Calculated properties

When rhombohedral Bi3LaNa6 in R-3m is calculated with hybrid DFT (HSE06), the calculated least direct gap is 0.75 eV, the density is 5.23 g/cm³ and the energy above competing phases is 42 meV/atom.

When pekovite (B2O8Si2Sr) is calculated with DFT (r2SCAN), the bulk modulus is 98 GPa.

When Cs3Y2PuTe6 in C2/m is calculated with r2SCAN+rVV10, the volume is 40 Å³/atom.

When V on Cd's site in CdBeS2 in I-42d is calculated with r2SCAN with HSE06 band edges, the transition level above valence band (+2/+1) is 0.10 eV, the transition level below conduction band (+2/+1) is 3.43 eV, the transition level above valence band (+1/0) is 1.77 eV, the transition level below conduction band (+1/0) is 1.75 eV, the transition level above valence band (0/-1) is 3.46 eV and the transition level below conduction band (0/-1) is 0.06 eV.

When monoclinic FeGa3Zr2 in Cm is calculated with DFT (r2SCAN), the largest spin moment within a sphere is 2.53 μB.

We ran revTPSS on hexagonal NV2Zn in P6_3/mmc (remark: doubtful: it includes the strain energy of another functional's geometry) and found that its formation energy is -0.7 eV/atom.

We ran N12 on ZrTi2Fe2Cu in I4mm and found that its formation energy is -0.2 eV/atom.

When rhombohedral Ag2Cl6NaY in R3 is calculated with DFT (LDA) (remark: doubtful: it includes the strain energy of another functional's geometry), the formation energy is -1.7 eV/atom.